Computed values

r²SCAN run on Na3CaTaO5 (P-1) finished: crystallographic density D_x = 4.93 g/cm^3, energy above the lowest-energy combination of other phases = 13 meV atom⁻¹, cohesive energy E_c = 5.41 eV atom⁻¹
GGA-PBEsol run on PbS (P63/mmc) finished: crystallographic density D_x = 7.650 g/cm^3, mean nearest-neighbor separation = 2.967 Å, lattice parameter a = 4.062 Å, c-axis lattice parameter = 7.269 Å, shortest interatomic distance involving Pb = 2.967 Å; vs experimental value: PbS (rock salt, Fm-3m): density = 7.6 g/cm³ (300 K)
r²SCAN run on HoSiTi (P4/nmm, tetragonal), without spin polarization finished: crystallographic density D_x = 6.59 g/cm^3, density of states at the Fermi level = 0.94 per eV per atom
r²SCAN+rVV10 run on InO4PSr (Pnma, orthorhombic) finished: crystallographic density D_x = 4.86 g/cm^3, energy above the lowest-energy combination of other phases = 85 meV atom⁻¹, cohesive energy E_c = 5.37 eV atom⁻¹
GGA-PBE run on NiSc2 (I4/mcm, tetragonal) finished: crystallographic density D_x = 4.28 g/cm^3, energy above the lowest-energy combination of other phases = 61 meV atom⁻¹, cohesive energy E_c = 4.64 eV atom⁻¹, density of states at the Fermi level = 1.92 per eV per atom
r²SCAN run on CoSi3Zr3 (C2/m, monoclinic) finished: crystallographic density D_x = 6.00 g/cm^3, energy above the lowest-energy combination of other phases = -3 meV atom⁻¹, cohesive energy E_c = 6.04 eV atom⁻¹, density of states at the Fermi level = 0.37 per eV per atom
r²SCAN run on Ni7Yb2 (R-3m, rhombohedral) finished: crystallographic density D_x = 10.26 g/cm^3, energy above the lowest-energy combination of other phases = -2 meV atom⁻¹, cohesive energy E_c = 4.32 eV atom⁻¹, density of states at the Fermi level = 1.62 per eV per atom
r²SCAN+U run on Fe5Ti9O26 (P-1) finished: crystallographic density D_x = 4.48 g/cm^3, energy above the lowest-energy combination of other phases = 46 meV atom⁻¹
LDA run on Cu2MgO4 (P2/c, monoclinic) finished: crystallographic density D_x = 4.91 g/cm^3, density of states at the Fermi level = 0.13 per eV per atom
r²SCAN+U+rVV10 run on Mn2NiO6V (P1, triclinic) finished: crystallographic density D_x = 5.30 g/cm^3, energy above the lowest-energy combination of other phases = 50 meV atom⁻¹
GGA-PBEsol run on ordered LaI2.25Br0.75 (Pm, monoclinic) finished: crystallographic density D_x = 5.57 g/cm^3
r²SCAN+rVV10 run on AgBiSe2 (P63mc, hexagonal) finished: crystallographic density D_x = 8.02 g/cm^3, cohesive energy E_c = 3.10 eV atom⁻¹; vs experimental value: AgBiSe2 (P-3m1): density = 7.95 g/cm³ (300 K, X-ray density)
r²SCAN+rVV10 run on AgLuS2 (R3m, rhombohedral) finished: crystallographic density D_x = 6.49 g/cm^3, cohesive energy E_c = 4.97 eV atom⁻¹
r²SCAN run on BiCr2Te4 (P2/m, monoclinic) finished: crystallographic density D_x = 6.51 g/cm^3, energy above the lowest-energy combination of other phases = 82 meV atom⁻¹, cohesive energy E_c = 2.93 eV atom⁻¹, density of states at the Fermi level = 0.24 per eV per atom
r²SCAN+rVV10 run on AuTe2Y (R-3m, rhombohedral) finished: crystallographic density D_x = 6.14 g/cm^3, energy above the lowest-energy combination of other phases = 170 meV atom⁻¹, cohesive energy E_c = 4.17 eV atom⁻¹
r²SCAN+rVV10 run on Br4HgRb2 (P21, monoclinic) finished: crystallographic density D_x = 4.47 g/cm^3, cohesive energy E_c = 2.57 eV atom⁻¹
r²SCAN run on Cl4CuLi3 (Pm-3m, cubic) finished: crystallographic density D_x = 2.82 g/cm^3, energy above the lowest-energy combination of other phases = 50 meV atom⁻¹
r²SCAN+rVV10 run on BiITe (P3m1, trigonal) finished: crystallographic density D_x = 6.64 g/cm^3, energy above the lowest-energy combination of other phases = -32 meV atom⁻¹, cohesive energy E_c = 2.55 eV atom⁻¹; vs experimental value: density = 6.91 g/cm³
r²SCAN run on Hg2K2MnS4 (C2/c, monoclinic) finished: crystallographic density D_x = 4.76 g/cm^3, energy above the lowest-energy combination of other phases = 16 meV atom⁻¹, cohesive energy E_c = 2.85 eV atom⁻¹
r²SCAN+U run on Cl6MoNaV (R3, rhombohedral) finished: crystallographic density D_x = 3.03 g/cm^3
r²SCAN run on Al2CuO4 spinel finished: crystallographic density D_x = 4.57 g/cm^3, energy above the lowest-energy combination of other phases = 70 meV atom⁻¹, cohesive energy E_c = 5.72 eV atom⁻¹, density of states at the Fermi level = 0.07 per eV per atom; vs experimental value: density = 4.6 g/cm³ (spinel, X-ray density)
GGA-PBE run on Ce3P5Ti (P63/mcm, hexagonal) finished: crystallographic density D_x = 5.93 g/cm^3, energy above the lowest-energy combination of other phases = -3 meV atom⁻¹, cohesive energy E_c = 5.28 eV atom⁻¹, density of states at the Fermi level = 1.44 per eV per atom
GGA-PBEsol run on ordered Al0.25In0.75N (Cm, monoclinic) finished: crystallographic density D_x = 6.283 g/cm^3, mean nearest-neighbor separation = 2.021 Å, lattice parameter a = 12.59 Å, b-axis lattice constant = 3.418 Å, c-axis lattice parameter = 5.939 Å, angle between the a and c axes of the conventional cell = 117.8 degrees
r²SCAN+rVV10 run on CsSbSe4 (C2/c, monoclinic) finished: crystallographic density D_x = 4.72 g/cm^3, cohesive energy E_c = 2.89 eV atom⁻¹
r²SCAN run on BaGaGe (P63/mmc, hexagonal) finished: crystallographic density D_x = 5.56 g/cm^3, energy above the lowest-energy combination of other phases = -6 meV atom⁻¹, cohesive energy E_c = 3.57 eV atom⁻¹, density of states at the Fermi level = 0.45 per eV per atom
r²SCAN+rVV10 run on Ag3NaS3Tl2 (P63/mmc, hexagonal) finished: crystallographic density D_x = 7.06 g/cm^3, energy above the lowest-energy combination of other phases = 25 meV atom⁻¹, cohesive energy E_c = 3.14 eV atom⁻¹
GGA-PBE run on CDy2I2 (P-3m1, trigonal) finished: crystallographic density D_x = 6.58 g/cm^3, energy above the lowest-energy combination of other phases = 29 meV atom⁻¹
r²SCAN run on CaPtSi3 (I4mm) finished: crystallographic density D_x = 6.03 g/cm^3, cohesive energy E_c = 5.04 eV atom⁻¹, density of states at the Fermi level = 0.27 per eV per atom
r²SCAN run on EuAl2Sb2O7 (R32) finished: crystallographic density D_x = 4.89 g/cm^3, cohesive energy E_c = 5.37 eV atom⁻¹
r²SCAN run on CuSiTh (P-6m2, hexagonal) finished: crystallographic density D_x = 8.87 g/cm^3, energy above the lowest-energy combination of other phases = -55 meV atom⁻¹, cohesive energy E_c = 5.51 eV atom⁻¹, density of states at the Fermi level = 0.60 per eV per atom
r²SCAN+U run on ordered W0.5Mo0.5F3 (R-3, rhombohedral) finished: crystallographic density D_x = 5.75 g/cm^3, energy above the lowest-energy combination of other phases = -1 meV atom⁻¹
r²SCAN run on Li5BeAsS2 (P3m1) finished: crystallographic density D_x = 2.25 g/cm^3, energy above the lowest-energy combination of other phases = 43 meV atom⁻¹, cohesive energy E_c = 3.43 eV atom⁻¹